Calculated properties

When TiWB (space group Cmcm) is calculated with DFT (r2SCAN), the states at the Fermi level is 0.45 per eV per atom.
When lanthanum mercury telluride (La5HgTe4) (space group I4/m) is calculated with r²SCAN+rVV10, the states at the Fermi level is 0.51 per eV per atom.
We ran DFT (r2SCAN) on CuSrBaGe2Si (space group Fmmm) and found that its states at the Fermi level is 0.15 per eV per atom.
When ordered Mg2.5Zn0.5Sn2 (space group P4/mmm) is calculated with DFT (r2SCAN), the states at the Fermi level is 0.41 per eV per atom.
When Ca8Rh2Pd intermetallic (space group Cm) is calculated with DFT (r2SCAN), the states at the Fermi level is 0.61 per eV per atom.
We ran DFT (r2SCAN) on Nb4FeGa intermetallic (space group P4/mcc) and found that its states at the Fermi level is 0.87 per eV per atom.
When MgIn4Ga intermetallic (space group Pmmm) is calculated with DFT (r2SCAN), the states at the Fermi level is 0.38 per eV per atom.
When BaRh2AsP (space group Cmcm) is calculated with DFT (r2SCAN), the states at the Fermi level is 0.42 per eV per atom.
We ran DFT (r2SCAN) on Sc4NbRh5 intermetallic (space group P4/mmm) and found that its states at the Fermi level is 0.59 per eV per atom.
When SrCo6As4 (space group P-6m2) is calculated with DFT (r2SCAN), the states at the Fermi level is 0.57 per eV per atom.
We ran DFT (r2SCAN) on platinum rhodium antimonide (Pt2RhSb) (space group P4/mmm) and found that its states at the Fermi level is 0.49 per eV per atom.
When YPdCu4 intermetallic (space group F-43m) is calculated with DFT (r2SCAN), the states at the Fermi level is 0.65 per eV per atom.
We ran DFT (r2SCAN) on NbAuZn4 intermetallic (space group P6/mmm) and found that its states at the Fermi level is 0.35 per eV per atom.
When yttrium copper silicide (Y2Cu2Si3) (space group Cmcm) is calculated with DFT (r2SCAN), the states at the Fermi level is 0.21 per eV per atom.
When LaCuZnIn intermetallic (space group F-43m) is calculated with DFT (r2SCAN), the states at the Fermi level is 0.37 per eV per atom.
When titanium gallium arsenide (Ti5Ga2As2) (space group Cmce) is calculated with DFT (r2SCAN), the states at the Fermi level is 0.61 per eV per atom.